Simulation summary

| Formula | Symmetry | Method | Result |
|---|---|---|---|
| cubic CdRbBr₃ | Pm3̄m | PBEsol | conventional cell volume 162.7 Å³; number of formula units Z 1 |
| monoclinic Ta₂AlLuO₈ | P2 | MACE-MPA-0 (machine-learned potential) | conventional cell volume 138.6 Å³; number of formula units Z 1; volume per atom 11.55 Å³ |
| wurtzite AlSb | - | PET-OMat-S (machine-learned potential) | conventional cell volume (4 atoms) 120.9 Å³ |
| orthorhombic BPSe₄ | P222 | r2SCAN+rVV10 | conventional cell volume (12 atoms) 289.4 Å³ |
| Mg3Ir2Cu | Cmmm | HSE06 | conventional cell volume 177.9 Å³; number of formula units Z 2 |
| CaInAs | P3m1 | PBE | conventional cell volume (3 atoms) 85.27 Å³ |
| monoclinic LaMg₄NaAs₄ | P2/m | PBEsol | conventional cell volume 236.6 Å³; number of formula units Z 1; volume per atom 23.66 Å³ |
| orthorhombic GaAlNi | Amm2 | r²SCAN | conventional cell volume (Z = 4) 178.6 Å³ |